Calculated properties

r²SCAN predicts that Au-197 Mossbauer data on InAgAu2 (Fm-3m, no. 225) has a quadrupole splitting (QS) at the Au site of 0.00 mm/s.